Simulation summary

Within GGA-PBEsol, ScPd2Sb [Fm-3m] is found to have an average DOS within approximately ±0.2 eV of the Fermi level of 0.344 states/eV per atom and an avg. Fermi velocity v$_{F}$ of 4.726 10⁵ m/s.
TaCrSiC$_{3}$ [P3m1] was studied in GGA-PBEsol, where its average DOS within approximately ±0.2 eV of the Fermi level equals 0.310 states/eV per atom, its spin polarization P close to the Fermi level equals 39.73 %, its Hill-averaged shear modulus G$_{H}$ equals 74.98 GPa, its Young's modulus (Voigt–Reuss–Hill average) equals 201.0 GPa, its C$_{11}$ equals 386.1 GPa and its C$_{12}$ equals 148.7 GPa.